First-principles data

formula; space group; functional; field gradient Vzz (Cu) [×10²¹ V/m²]; field gradient's asymmetry (Cu); quadrupole coupling size (Cu) [MHz]; highest NQR line (Cu) [MHz]; field gradient Vzz (Mn) [×10²¹ V/m²]; field gradient's asymmetry (Mn)
MnCuO3F; C2/m; r²SCAN+U; -22.6; 0.14; 120; 60.2; 1.91; 0.44